Computed values

Calculations on elpasolite LuNaCs₂Br₆ [Fm-3m] with r²SCAN+rVV10 yield a total magnetization of 0.00 μB per formula unit.

With r2SCAN, we obtain for tetragonal CrSb₂O₂Se₃ [I4/mmm] a total magnetization of 0.00 μB per formula unit.

With r2SCAN, we obtain for monoclinic RuSrF₆ [C2] a total magnetization of 0.00 μB per formula unit.

Calculations on orthorhombic Ga₂SrS₄ [Cccm] with r²SCAN+rVV10 yield a total magnetization of 0.00 μB per formula unit.